Calculated properties

crystal, space group, case, method, remark, result
Mo2H3, P-3m1, -, DFT (PBEsol), -, logarithmic average phonon frequency ω_log 25.9 meV; London penetration depth λ_L in the clean limit 47 nm; ξ_clean 984 nm; electron–phonon coupling constant times mean square phonon energy 864 meV²
Ga2AlPAs2, P3m1, -, PET-MAD-S 1.6 (machine-learned potential), -, minimum optical phonon frequency ω_min at the Γ point (imaginary modes negative) 59.06 cm⁻¹
γ-magnesium silver antimonide, -, "element: Ag, at: X", "r2SCAN, harmonic", -, "min ω_opt(Γ) (r2SCAN, < 0 if imaginary) 86 cm⁻¹; r2SCAN wavenumber of the highest optical mode at Γ excluding the non-analytical term 204 cm⁻¹; r2SCAN minimum phonon frequency ω_min over cell-doubling modes (< 0 if imaginary) -6 cm⁻¹; phonon cutoff frequency from r2SCAN 235 cm⁻¹; lowest phonon frequency at the X point (r2SCAN, imaginary frequencies shown as negative) -6 cm⁻¹"
K2TeI2Cl4, C2/m, -, r2SCAN+rVV10, -, formation energy per atom -1.23 eV/atom
MnIn3P4, I-42m, -, DFT (r2SCAN), -, cell volume per atom 24.4 Å³/atom
Nb2BCl2, P-3m1, -, r2SCAN+rVV10, -, "charge-current spin polarization P_j (majority spin positive) 0.0 %; v_F (rms) 6.01 10⁵ m/s; ω_p,min over all directions 0.58 eV; ρλ product 21.2 10⁻¹⁶ Ω m²; resistivity–mean free path product along the most favorable axis 14.3 10⁻¹⁶ Ω m²; resistivity scaling figure of merit ρ_0 × λ (worst axis) 601.3 10⁻¹⁶ Ω m²"
(Br2)(ICl)2, P-1, -, HSE06+D3, -, computed band gap 2.22 eV
NbS2Cl2, C2/m, -, "r2SCAN+rVV10 with independent particles and HSE06's gap, at long wavelengths", -, long-wavelength birefringence in the independent-particle approximation 0.226; zero-frequency IPA refractive index n(0) 2.43
RbVBr3, P6_3/mmc, -, r2SCAN+U+rVV10, -, net magnetic moment μ 0.00 Bohr magnetons per atom
Cs3Pt2AuGe2, Cmcm, -, r2SCAN+rVV10, -, mass density 6.62 g/cm^3; E_coh per atom 3.67 eV/atom; electronic density of states at the Fermi level N(E_F) 0.20 per eV per atom
ordered TiTa0.5Nb0.5, Immm, -, r2SCAN+rVV10, -, mass density 8.74 g/cm^3; energy relative to the most stable decomposition products 66 meV per atom; E_coh per atom 6.17 eV/atom; electronic density of states at the Fermi level N(E_F) 1.33 per eV per atom
HgSO4 (mercuric sulfate), Pmn2_1, "2D form, 2 layers", PBE+D3(BJ), -, cleaving energy 0.60 J m-2
ordered W0.5Mo0.5Ni4, P4/m, -, DFT (r2SCAN), -, mass density 10.97 g/cm^3; energy relative to the most stable decomposition products 3 meV per atom; E_coh per atom 5.13 eV/atom; electronic density of states at the Fermi level N(E_F) 0.98 per eV per atom
CoMnSbO6, C2, -, r2SCAN+U, -, highest magnetic moment on any atom 3.05 μ_B; net magnetization 0.00 T; energy of the lowest non-ferromagnetic order relative to the ferromagnetic state -30.5 meV per magnetic atom
delafossite AgRhO2, -, -, DFT (r2SCAN), -, mass density 7.91 g/cm^3; energy relative to the most stable decomposition products -1 meV per atom; E_coh per atom 4.22 eV/atom
Mg2RuPt, Fm-3m, -, DFT (r2SCAN), -, formation energy per atom -0.35 eV/atom
ScAuGe, P6_3mc, -4.5% biaxial strain in the (0001) plane, DFT (PBE), doubtful, electronic density of states near the Fermi level (within about 0.2 eV) 0.217 states/eV per atom
Cu2AlBSe4, I-4, -, DFT (r2SCAN), -, mass density 5.20 g/cm^3; energy relative to the most stable decomposition products 34 meV per atom; E_coh per atom 3.92 eV/atom
Ba2NH, R-3m, -0.5% biaxial strain in the (0001) plane, DFT (PBEsol), -, Hill-averaged shear modulus G_H 21.49 GPa; VRH Young's modulus 54.18 GPa; elastic stiffness constant C11 76.47 GPa; elastic stiffness constant C12 25.38 GPa; elastic stiffness constant C13 20.57 GPa
Li2CoGe, F-43m, -, DFT (r2SCAN), -, computed band gap 0.00 eV
ordered Mg0.4Zn0.6Pd, Pmmm, -, DFT (r2SCAN), -, resistivity ρ at 300 K 4.5 micro-ohm cm
Zn2(AsO4)(OH), Pnnm, -, r2SCAN+rVV10, -, largest Brillouin scattering figure of merit n⁷p²/ρv 37.5 10⁻⁹ m² s/kg; dn_avg/dP 2.15 10⁻³ per GPa; largest stress-optical coefficient 7.2 per TPa; largest longitudinal-mode acousto-optic figure of merit 0.98 10⁻¹⁵ s³/kg
Tl2LuYO4, P2/m, -, HSE06+D3, -, net magnetic moment μ 0.00 Bohr magnetons per atom
TlScTe2, R-3m, "temperature: 600, bands: hse06, carriers: electrons, doping: 19", r2SCAN's bands fitted to HSE06's (with spin-orbit coupling), -, "electronic band gap used (HSE06 hybrid functional, spin-orbit effects included) 0.36 eV"